DFT results

[r²SCAN shifted to the HSE06 gap] triclinic AgZn₃GaS₅ in P1: refractive index n (λ → ∞) = 2.34, electronic dielectric constant = 5.46, real refractive index (589 nm) = 2.45, long-wavelength birefringence = 0.020, refractive-index anisotropy at 589 nm = 0.022, Abbe coefficient = 15
[DFT-LDA] Nb5Pd4Au in P4/mmm (remark: doubtful: it includes the strain energy of another functional's geometry): formation enthalpy = -0.29 eV/atom
[r²SCAN+rVV10] monoclinic ZrSbSe in C2/m, neutral zirconium vacancy defect, under zirconium-rich conditions: formation enthalpy = 3.25 eV
[HSE06+BSE] LiF in I4/mmm: binding energy of the lowest Q = 0 exciton = 2.358 eV, photon energy of the first optically allowed exciton resonance = 7.108 eV, refractive index at 589 nm including excitonic effects = 1.367; vs expt.: LiF (Fm-3m): exciton binding energy 1600 meV, refractive index 1.392 (single crystal, visible)
[r2SCAN meta-GGA] orthorhombic Pd₃Ag₂Sn in Cmmm: mean Bader charge on palladium atoms = -0.30 e, mean Bader charge on silver atoms = 0.06 e, mean Bader charge on tin atoms = 0.77 e
[r2SCAN meta-GGA] orthorhombic MgGeN2 in Pna21: calculated density = 4.42 g cm⁻³, decomposition energy (negative if stable) = -255 meV atom⁻¹, atomization energy per atom = 4.53 eV/atom; vs expt.: density 4.41 g/cm³ (X-ray density, X-ray powder diffraction)
[r2SCAN meta-GGA] orthorhombic Bi₂W₂O₉ in Pbcn: electron density-of-states effective mass = 4.1 m_0, conduction band effective density of states N_c at 300 K = 2.1e+20 cm⁻³, CB1–CB2 separation = 0.00 eV, m_h* = 3.1 m_0, density-of-states mass m_d* for holes = 4.4 m_0, N_V (300 K) = 2.3e+20 cm⁻³
[r2SCAN meta-GGA] Cu2O in P21/m: real part of the relative permittivity at 633 nm = 7.7, imaginary part of the dielectric function at 633 nm = 6.7